Calculated properties

DFT (r2SCAN) predicts that orthorhombic AuInSnS3 [Cmcm] has a shear modulus G of 24.1 GPa, a modulus of elasticity of 62.2 GPa, a ν of 0.29, a density ρ of 6.29 g/cm^3, a bulk modulus of 44.8 GPa and a universal anisotropy index A^U of 1.0.
PBEsol+SOC gives VMnIrPt [Pmmm] (remark: doubtful) a magnetic moment of 0.34 μ_B/atom.
DFT (r2SCAN) predicts that hexagonal FrScS2 [P63/mmc] has a volume of 26.7 A^3/atom.
DFT (r2SCAN) gives cubic Cr4GeS8 [F-43m] an electron DOS mass mde of 0.41 m_e, a conduction-band effective DOS at 300 K of 6.5e+18 cm^-3, an energy difference from the first conduction band to the next with the same spin of 0.89 eV, an effective mass of holes of 2.2 m_e, a valence-band density-of-states effective mass of 3.3 m_e and a valence band effective density of states Nv at 300 K of 1.5e+20 cm^-3.
DFT (r2SCAN) predicts that tetragonal CaMnSn [P4/nmm] has a mean combined spin moment of each Mn atom and the polarization it induces of 4.56 μB.
DFT (r2SCAN) predicts that a-SiO2/largely crystalline HfO2 with a layer of (Al,Ta)Ox, Al:Ta = 50:50, at 10.9×10¹⁴ cations/cm² (remark: a learned potential made the glass; this method failed its lab check) has a Vth change of 0.024 V, an added thickness of 3.948 Å and an energy difference ΔE per cation relative to the parent oxide crystal of 0.276 eV.
DFT (r2SCAN) predicts that CrMn2Co [Fm-3m] has a real part of the dielectric function at 633 nm of 17 and an imaginary part of the dielectric constant at a wavelength of 633 nm of 28.
DFT (r2SCAN) predicts that orthorhombic magnesium dititanate (MgTi2O5) [Cmcm] has a lattice vibrational free energy at 50 K of 74 meV per atom, a lattice vibrational free energy at 100 K of 73 meV per atom, a lattice vibrational free energy at 200 K of 65 meV per atom, a lattice vibrational free energy at 298 K of 51 meV per atom, a lattice vibrational free energy at 600 K of -29 meV per atom and a lattice vibrational free energy at 1000 K of -189 meV per atom.
DFT (r2SCAN) gives cubic Sc2MgAg [Fm-3m] a R at λ = 450 nm of 46 %, a R at λ = 550 nm of 49 %, a R at λ = 633 nm of 42 % and a R at λ = 650 nm of 41 %.
DFT (r2SCAN) predicts that Sr3Rh2O6 [R-3c] (at 600 K) has a median MFP of heat-carrying phonons of 10 nm, a v_median of heat-carrying phonons of 3.0 km s⁻¹ and a κ-weighted median phonon relaxation time of 3.1 ps.
r2SCAN+rVV10 predicts that SiTe2(10-10) [P-3m1] on a Nb4O5(201) [P42/nmc] substrate has a W_sep of 1.37 J/m^2, a minimum distance across the interface d_min of 2.75 Å and a CPD of 0.885 eV.
hybrid DFT (HSE06) gives rhombohedral MoTeSe [R3m] a computed Eg^dir of 1.68 eV, a bandgap calculated with spin–orbit coupling (SOC) of 1.13 eV and a computed direct band gap with SOC of 1.49 eV.
DFT (r2SCAN) predicts that orthorhombic Ti2Ir5Ge [Pbam] has an electron occupation of the 3d subshell per titanium atom of 2.8, a Ti 3d-band center vs. EF (occupied states) of -3.33 eV, an electron occupation of the 5d subshell per iridium atom of 8.0, an Ir 5d-band center vs. EF (occupied states) of -3.67 eV, an electron occupation of the 4s subshell per germanium atom of 1.4 and a Ge 4s-band center vs. EF (occupied states) of -10.46 eV.
DFT (r2SCAN) gives V6AuAl [Pm-3] a computed Eg of 0.00 eV.
DFT (r2SCAN) predicts that monoclinic MoNiSi [P21/m] has a density of states at the Fermi level of 0.73 per eV per atom.
DFT (r2SCAN) gives hexagonal Sc3Zn [P63/mmc] a Zn quadrupolar coupling constant CQ (absolute value) of 0.256 MHz and a position of the highest-frequency peak in the zinc NQR spectrum of 0.068 MHz.